Computed values

With r²SCAN+rVV10, we obtain for BiY6As2Te3 (C2/m) a shear modulus of 42.9 GPa, an E-modulus of 107 GPa, a ν of 0.24, a density ρ of 6.33 g/cm^3, a bulk modulus −V(∂P/∂V) of 69.2 GPa and a universal anisotropy index A^U of 0.99.